Calculated properties

Nd3AsTe3 in I4132 | r2SCAN+rVV10 | unit cell volume (56 atoms) 1915 Å³ | volume per atom 34.19 Å³
BeZn3SeTeS2 in Pmm2, no. 25 | DFT-PBEsol | conventional cell volume (8 atoms) 163.9 Å³
ZrTiS4 in P2/m | r2SCAN+rVV10 | conventional cell volume 126.3 Å³ | number of formula units Z 1
TiVGe in Ima2 | DFT (r2SCAN) | unit cell volume 179.6 Å³ | number of atoms in the cell 12 | volume per atom 14.97 Å³